| Compound | Space group | Functional | CBM effective mass [m_e] |
|---|---|---|---|
| GaAl<sub>3</sub>Ba<sub>2</sub>Te<sub>8</sub> | P-42m | HISS | 0.30 |